formula & space group & theory & result \\
\hline
Cu2NaKS2 & #58 & PET-OMat-S (machine-learned potential) & unit-cell volume 243.3 Å³; number of formula units Z 2 \\
BiGdO3 & #8 & MACE-MPA-0 (machine-learned potential) & conventional cell volume (Z = 4) 358.0 Å³ \\
GaW2C & #160 & PET-OMAD-S (machine-learned potential) & conventional cell volume (hexagonal axes) 154.8 Å³; number of atoms in the cell 12 \\
Zn2Pt4TaTi & #123 & r²SCAN & volume of the conventional unit cell (8 atoms) 119.8 Å³; volume per atom 14.97 Å³ \\
AgYbGe & #189 & PBE0 & unit cell volume (Z = 3) 194.0 Å³ \\
NbSb3O7 & #2 & HSE & unit cell volume (22 atoms) 350.7 Å³ \\
In2BaO4 & #182 & LDA & cell volume 255.6 Å³; number of formula units Z 2; volume per atom 18.26 Å³ \\
KCu3VS4 & P-43m & optB86b-vdW & cell volume V (Z = 1) 190.8 Å³ \\